Calculated properties

zinc-blende GaN (F-43m, #216) by GGA-PBEsol → unit cell volume 90.89 Å³, number of atoms in the cell 8